First-principles data

| compound | symmetry | theory | spin moment of Eu [μB] |
|---|---|---|---|
| trigonal Cd2 Eu1 P2 | #164 | BLYP | 6.81 |
| orthorhombic Eu3 In2 P4 | #58 | BLYP | 6.79 |